Computed values

Compound & Symmetry & Functional & Remark & Total magnetic moment [μB per formula unit] \\
\hline
NaCa2Nb3N6 & C2/m, no. 12 & DFT (r2SCAN) & - & 0.00 \\
RbAuBr4 & P21/c, no. 14 & DFT (r2SCAN) & - & 0.00 \\
MnFe3N & P4/mmm & DFT (r2SCAN) & - & 4.71 \\
Sr3SnNb8O24 & P1, no. 1 & DFT (r2SCAN) & - & 0.00 \\
Ru3Ga & Fm-3m, no. 225 & DFT (LDA) & another spin order may be lower & 1.00 \\
Cu6CrO8 & Fm-3m & r2SCAN+U & - & 0.00 \\
clinopyroxene NaFeGe2O6 & - & DFT-PBEsol & not the ground state & 5.0 \\
Rb3In10 & I4/mmm & r2SCAN+rVV10 & - & 0.00 \\
OsAl2 & P6222 & DFT (r2SCAN) & - & 0.00 \\
ZnSbAsO4 & Pbam, no. 55 & r2SCAN+rVV10 & - & 0.00 \\
Sr2FeAlO5 & Ima2, no. 46 & PBE+U & - & 0.00 \\
Mo3MnAl2C2 & Cm, no. 8 & BEEF-vdW & another spin order may be lower & 1.92 \\